compound, symmetry, functional, result
Rb3CmSb2O6, No. 164, r²SCAN, electron mass m* in the basal (ab) plane 0.77 m_0; electron effective mass me* along the c direction 1.4 m_0
In5Ba2As5, No. 62, r2SCAN+rVV10, b-axis electron effective mass 0.16 m_0; electron effective mass me* along the c direction 0.31 m_0; effective mass of electrons along the crystallographic a axis 1.3 m_0
ZnCdTeSe, No. 160, r2SCAN+rVV10, electron mass m* in the basal (ab) plane 0.12 m_0; electron effective mass me* along the c direction 0.11 m_0
VCr2Ag2S6, No. 12, r²SCAN, electron effective mass along an axis tilted 27 degrees from [10−1] 3.3 m_0; electron effective mass along an axis tilted 18 degrees from [101] 3.6 m_0; b-axis electron effective mass 5.9 m_0
Tl3Mg2US6, C2/m, r²SCAN, effective mass of electrons along the crystallographic a axis 2.7 m_0; b-axis electron effective mass 3.4 m_0; out-of-plane (⊥ ab) electron effective mass m* 27 m_0
C14H12N2O, No. 2, r2SCAN+rVV10, electron effective mass along an axis tilted 11 degrees from [10−1] 3.6 m_0; electron effective mass along an axis tilted 11 degrees from [101] 4.6 m_0; conduction-band effective mass 9° off the ac-plane normal 19 m_0
CrCaTlCl6, No. 163, r2SCAN+U+rVV10, electron mass m* in the basal (ab) plane 6.1 m_0; electron effective mass me* along the c direction 3.6 m_0
Au2B2Se3S, No. 5, r²SCAN, electron effective mass in a direction tilted 10 degrees from the a axis 0.19 m_0; b-axis electron effective mass 0.22 m_0; electron effective mass at 10° from c* 0.26 m_0
NiMg3Cl8, No. 166, r2SCAN+U+rVV10, electron mass m* in the basal (ab) plane 4.4 m_0; electron effective mass me* along the c direction 6.7 m_0
Ba2ZnO2F2, I4/mmm, r²SCAN, electron mass m* in the basal (ab) plane 0.35 m_0; electron effective mass me* along the c direction 1.8 m_0
RbLuS2O8, No. 13, r²SCAN, electron effective mass at 13° from c* 0.53 m_0; me* perpendicular to that axis 0.51 m_0
LiY2AgS4, P2/m, r²SCAN, b-axis electron effective mass 0.53 m_0; electron effective mass at 17° from c* 0.74 m_0; electron effective mass in a direction tilted 17 degrees from the a axis 1.1 m_0